Simulation summary

We ran DFT (r2SCAN) on lithium copper manganese fluoride (LiCuMnF6) (P4_2nm, tetragonal) (remark: other calculations of this phase find no net moment) and found that its magnetic moment per formula unit is 3.01 μB.

We ran DFT (PBE) on the U-Ir-Ga compound U2IrGa3 (Pmma, orthorhombic) and found that its magnetic moment per formula unit is 4.06 μB.

When BaZrWN4 (P212121) is calculated with DFT (r2SCAN), the magnetic moment per formula unit is 0.00 μB.

When Sr3SbBr3 (Pm-3m, cubic) is calculated with DFT (r2SCAN), the magnetic moment per formula unit is 0.00 μB.

We ran r²SCAN+U on chromium tungsten oxide (Cr3WO8) (Cmmm, orthorhombic) (remark: the magnetic order is undecided) and found that its magnetic moment per formula unit is 8.00 μB.

When MnFe5 (Amm2) is calculated with DFT (r2SCAN), the magnetic moment per formula unit is 15.81 μB.

We ran r²SCAN+D4 on Mo6HfS14Cl12 (P-3m1, trigonal) and found that its magnetic moment per formula unit is 0.00 μB.

We ran DFT (r2SCAN) on LaNi5P3 (Cmcm) and found that its magnetic moment per formula unit is 0.00 μB.

When the Ti-Cu-Al compound TiCu2Al2 (I4/mmm, tetragonal) is calculated with WC (remark: another spin order may be lower), the magnetic moment per formula unit is 0.77 μB.

We ran WC on vanadium dioxide(R) and found that its magnetic moment per formula unit is 1.00 μB.

We ran hybrid DFT (HSE06) on Ti8La7SrSb8O48 (P1, triclinic) (remark: the magnetic order is undecided) and found that its magnetic moment per formula unit is 1.00 μB.

When cesium rhenium chloride (CsReCl6) (C2/c, monoclinic) is calculated with r²SCAN+rVV10, the magnetic moment per formula unit is 2.0 μB.